Computed values

Cr2BaSe2 (I4/mmm); r²SCAN; largest atomic magnetic moment 3.67 μB; saturation magnetic polarisation Js 0.00 T; E(lowest non-FM order) − E(FM) -524 meV per magnetic atom